DFT results

When Pt$_3$Pd [Pm-3m, cubic] is calculated with DFT (PBE), the S-wave velocity of the polycrystalline material is 1.879 km s⁻¹ and the Debye temperature derived from elastic moduli is 252.7 K.